Simulation summary

[r²SCAN with HSE06 band edges] O3 Sr2 Zn1 (No. 62), substitutional chlorine impurity at the oxygen site, Wyckoff position 4c at (0.02, 0.25, 0.4), growth conditions giving the defect its lowest formation energy: formation energy with Fermi level at valence band top (charge +1) = -1.12 eV, formation energy with Fermi level at valence band top (charge 0) = 3.15 eV, formation energy with Fermi level at valence band top (charge -1) = 7.93 eV
[r²SCAN with HSE06 band edges] Ba3P6O6N8 (P-3), interstitial H, in the growth that favours it most: formation energy with Fermi level at valence band top (charge +1) = -0.98 eV, formation energy with Fermi level at valence band top (charge -1) = 4.45 eV
[r²SCAN+rVV10 with HSE06 band edges] Bi1 Ca2 F1 (No. 14), native bismuth interstitial, Δμ at the growth limit of lowest defect ΔHf: formation energy with Fermi level at valence band top (charge +3) = 1.58 eV, formation energy with Fermi level at valence band top (charge +2) = 1.45 eV, formation energy with Fermi level at valence band top (charge +1) = 1.49 eV, formation energy with Fermi level at valence band top (charge 0) = 2.08 eV, formation energy with Fermi level at valence band top (charge -1) = 2.68 eV
[r²SCAN with HSE06 band edges] LiInMo3O8 (P3m1), Li vacancy, in the growth that favours it most (remark: further charges may be stable): formation energy with Fermi level at valence band top (charge 0) = 0.86 eV, formation energy with Fermi level at valence band top (charge -1) = 1.65 eV
[r²SCAN+rVV10 with HSE06 band edges] Ag2 Se2 Sn1 Te1 (No. 36), missing tellurium atom, Δμ at the growth limit of lowest defect ΔHf (remark: further charges may be stable): formation energy with Fermi level at valence band top (charge 0) = 2.21 eV, formation energy with Fermi level at valence band top (charge -2) = 2.91 eV
[r²SCAN+rVV10 with HSE06 band edges] Be1 Te2 Zn1 (No. 31), antisite beryllium on the zinc sublattice, Δμ at the growth limit of lowest defect ΔHf: formation energy with Fermi level at valence band top (charge 0) = -0.03 eV
[r²SCAN with HSE06 band edges] cubic barium difluoride (No. 225), native fluorine interstitial, Δμ at the growth limit of lowest defect ΔHf (remark: further charges may be stable): formation energy with Fermi level at valence band top (charge 0) = 1.34 eV, formation energy with Fermi level at valence band top (charge -1) = 3.25 eV
[r²SCAN with HSE06 band edges] berlinite (AlPO4) (P3121), F on O's site, site 6c at 0.12 0.71 0.27, in the growth that favours it most: formation energy with Fermi level at valence band top (charge +1) = -2.05 eV, formation energy with Fermi level at valence band top (charge 0) = 2.59 eV, formation energy with Fermi level at valence band top (charge -1) = 7.00 eV
[r²SCAN with HSE06 band edges] Mg2HgZnS4 (I-42m), La on Hg's site, in the growth that favours it most (remark: further charges may be stable): formation energy with Fermi level at valence band top (charge +1) = -0.17 eV, formation energy with Fermi level at valence band top (charge -1) = 5.38 eV
[r²SCAN+rVV10 with HSE06 band edges] Ba2 Ge1 P2 (No. 14), substitutional silicon impurity at the phosphorus site, 4e site at (0.24, 0.1, 0.67), most favorable growth conditions for the defect: formation energy with Fermi level at valence band top (charge +1) = 1.53 eV, formation energy with Fermi level at valence band top (charge 0) = 1.65 eV, formation energy with Fermi level at valence band top (charge -1) = 2.14 eV
[r²SCAN with HSE06 band edges] Ca4 N4 Si1 (No. 14), missing silicon atom, Δμ at the growth limit of lowest defect ΔHf: formation energy with Fermi level at valence band top (charge -3) = 11.02 eV, formation energy with Fermi level at valence band top (charge -4) = 13.39 eV
[r²SCAN with HSE06 band edges] La3 O6 Y1 (No. 206), substitutional magnesium impurity at the yttrium site, Δμ at the growth limit of lowest defect ΔHf (remark: further charges may be stable): formation energy with Fermi level at valence band top (charge +1) = 1.81 eV, formation energy with Fermi level at valence band top (charge 0) = 2.66 eV, formation energy with Fermi level at valence band top (charge -1) = 3.71 eV